IrTeSe (P3m1) was studied in optB86b-vdW, where its unit cell volume (3 atoms) equals 66.36 Å³. Within PET-MAD-S 1.6 (machine-learned potential), rhombohedral CsAsF6 (R-3, No. 148) is found to have a unit cell volume (hexagonal axes, Z = 3) of 404.4 Å³. Within PBE+U, tetragonal Rb3KCr2F12 (P-4m2, No. 115) is found to have a unit cell volume of 324.4 Å³ and a number of formula units Z of 1. Within DFT-r2SCAN, cubic Sc6Zn2CN (Fm-3m, No. 225) is found to have a unit cell volume (Z = 4) of 700.8 Å³. Within r2SCAN+rVV10, Cs3MoS3 (C2/m) is found to have a unit cell volume of 974.1 Å³ and a number of formula units Z of 4. cubic perovskite BaFeO3 was studied in DFT-PBEsol, where its unit cell volume equals 58.78 Å³, its number of formula units Z equals 1 and its volume per atom equals 11.76 Å³. cubic MnAu2Ga (Fm-3m, No. 225) was studied in DFT-PBEsol, where its unit cell volume (Z = 4) equals 252.1 Å³ and its volume per atom equals 15.76 Å³. bcc Fe (Im-3m, No. 229) was studied in revPBE, where its unit cell volume equals 23.38 Å³ and its number of atoms in the cell equals 2. RbF2 (I4/mmm) was studied in DFT-HSE06, where its unit cell volume equals 269.6 Å³ and its number of atoms in the cell equals 12. tetragonal CdInGaSnAs4 (I-4, No. 82) was studied in DFT-PBEsol, where its unit cell volume equals 425.2 Å³ and its number of formula units Z equals 2. Within revTPSS, Pd is found to have a unit cell volume of 58.37 Å³ and a number of atoms in the cell of 4. Ba2Pb2Ti3O10 (C2) was studied in r2SCAN+rVV10, where its unit cell volume (Z = 2) equals 457.3 Å³. β-In2Se3 was studied in optB86b-vdW, where its unit cell volume (hexagonal axes) equals 381.1 Å³ and its number of formula units Z equals 3. Na2SnZrSe4 (P2/m) was studied in DFT-HSE06, where its unit cell volume equals 200.2 Å³ and its number of formula units Z equals 1. orthorhombic RbN2 (Immm, No. 71) was studied in DFT-r2SCAN, where its unit cell volume (Z = 2) equals 138.8 Å³. Within DFT-r2SCAN, cubic TaNiGa (F-43m, No. 216) is found to have a unit cell volume of 185.5 Å³, a number of formula units Z of 4 and a volume per atom of 15.46 Å³. Rb2CeF6 (Fm-3m) was studied in r2SCAN+U, where its unit cell volume (36 atoms) equals 735.8 Å³. Within rev-vdW-DF2, monoclinic LiAgBr4 (C2/c, No. 15) is found to have a unit cell volume (Z = 4) of 629.0 Å³ and a volume per atom of 26.21 Å³. rhombohedral Mg3ZnSe4 (R-3m, No. 166) was studied in PET-OMat-S (machine-learned potential), where its unit cell volume (hexagonal axes, 24 atoms) equals 493.2 Å³. Within DFT-r2SCAN, BeZn8As6 (Cmm2) is found to have a unit cell volume (60 atoms) of 1126 Å³. Within MACE-MPA-0 (machine-learned potential), trigonal AlGa3N2As2 (P3m1, No. 156) is found to have a unit cell volume (8 atoms) of 138.0 Å³. Within DFT-PBE, HfTiN (Cmmm) is found to have a unit cell volume (Z = 4) of 167.2 Å³. ScPd2Cu (I4/mmm) was studied in DFT-r2SCAN, where its unit cell volume equals 121.3 Å³ and its number of atoms in the cell equals 8. Within DFT-r2SCAN, SrCrO2 (P4/mmm) is found to have a unit cell volume of 54.47 Å³ and a number of atoms in the cell of 4.